First-principles data

ZnCd2C3N6 (space group C2/m), +1% biaxial strain in the (010) plane by GGA-PBEsol -> lowest optical phonon at the zone centre (negative if imaginary) 84.65 cm⁻¹, mean electronic relative permittivity 4.760, long-wavelength refractive index (mean over directions) 2.182